Simulation summary

Cu4HfO4 in P-3m1
functional: DFT-r2SCAN
unit cell volume (9 atoms): 117.8 Å³
volume per atom: 13.09 Å³

zinc-blende SnGe
functional: DFT-PBEsol
conventional cell volume: 228.4 Å³
number of formula units Z: 4

ScHfZr4 in Immm
functional: DFT-r2SCAN
unit cell volume (12 atoms): 272.6 Å³
volume per atom: 22.72 Å³

PoGa2Se4 in I4/m
functional: DFT-PBEsol
unit cell volume: 362.1 Å³
number of atoms in the cell: 14
volume per atom: 25.87 Å³

Lu2Al3P3S3 in Pmm2
functional: PET-OMat-S (machine-learned potential)
volume of the conventional unit cell (11 atoms): 279.4 Å³

Al4BAs5 in R3m
functional: GFN1-xTB (tight binding)
cell volume (hexagonal axes, 30 atoms): 599.4 Å³

PbTi2SnO6 in P4/mmm
functional: DFT-PBE
unit cell volume (10 atoms): 123.5 Å³

Cu2Sn3SiN4 in R-3m
functional: r²SCAN+rVV10
unit cell volume (hexagonal axes): 842.4 Å³
number of formula units Z: 6
volume per atom: 14.04 Å³

Ag4SnTe5 in I4/m
functional: r²SCAN+rVV10
unit cell volume: 507.6 Å³
number of atoms in the cell: 20

Lu2Ta3ReRu8OsSn5 in I-4m2
functional: DFT-r2SCAN
conventional cell volume (Z = 2): 657.2 Å³

Hg2ZnS3 in I-4m2
functional: Stillinger-Weber (force field)
volume of the conventional unit cell (Z = 2): 278.5 Å³
volume per atom: 23.21 Å³

Sn6STe5 in C2/m
functional: MACE-MPA-0 (machine-learned potential)
cell volume V: 753.3 Å³
number of formula units Z: 2

ordered GeS0.5Se0.5 in P4/mmm
functional: DFT-PBEsol
cell volume V (4 atoms): 81.27 Å³

K2MgNiF6 in P4/mmm
functional: DFT-r2SCAN
unit cell volume (Z = 1): 126.7 Å³

LaOsGe3 in I4mm
functional: DFT-r2SCAN
volume of the conventional unit cell (Z = 2): 201.6 Å³

Nb6CN2 in P-31m
functional: MS-PBEl
unit cell volume: 122.3 Å³
number of formula units Z: 1

MnFe4Pt3Ni4 in Pmmm
functional: DFT-PBEsol
unit cell volume (Z = 1): 146.1 Å³

TiNb5C4 in C2/m
functional: DFT-r2SCAN
unit cell volume: 257.2 Å³
number of formula units Z: 2

Ti3MoN2 in Imm2
functional: MACE-MPA-0 (machine-learned potential)
unit cell volume: 150.5 Å³
number of atoms in the cell: 12

SrPtN in P4/mmm
functional: rev-vdW-DF2
unit-cell volume: 56.61 Å³
number of formula units Z: 1

ordered Hf0.5Zr0.5O2 in I41/a
functional: DFT-PBE
cell volume V: 273.2 Å³
number of atoms in the cell: 24
volume per atom: 11.39 Å³

VNO2F6 in C2/m
functional: rev-vdW-DF2
unit cell volume: 253.3 Å³
number of atoms in the cell: 20
volume per atom: 12.66 Å³

Ba2SrAg in P4mm
functional: PET-OMAD-S (machine-learned potential)
unit cell volume (Z = 1): 171.5 Å³

PrAgGa2Al in I-4m2
functional: DFT-r2SCAN
cell volume: 200.9 Å³
number of formula units Z: 2

YMgIr2CuZn in Cm
functional: DFT-r2SCAN
unit cell volume (12 atoms): 196.6 Å³
volume per atom: 16.38 Å³

TiNiAs in P63/mmc
functional: DFT-PBEsol
unit-cell volume: 81.68 Å³
number of formula units Z: 2
volume per atom: 13.61 Å³

ZrAlN2 in P-3m1
functional: DFT-PBE
unit-cell volume: 42.53 Å³
number of atoms in the cell: 4
volume per atom: 10.63 Å³

RbTl2TiBr6 in P-1
functional: r²SCAN+U+rVV10
cell volume V (Z = 1): 347.2 Å³

In6Ga6TeS2Se9 in P31m
functional: PET-MAD-S 1.6+D3(BJ) (machine-learned potential)
cell volume: 647.4 Å³
number of atoms in the cell: 24

Na2LiCN2 in P4/nmm
functional: r²SCAN+rVV10
volume of the unit cell: 189.2 Å³
number of atoms in the cell: 12

Nb6Mo2WPt3 in Immm
functional: PET-OMat-S (machine-learned potential)
conventional cell volume (Z = 2): 408.9 Å³

YTiNi in P4/nmm
functional: DFT-r2SCAN
unit cell volume: 116.2 Å³
number of atoms in the cell: 6
volume per atom: 19.37 Å³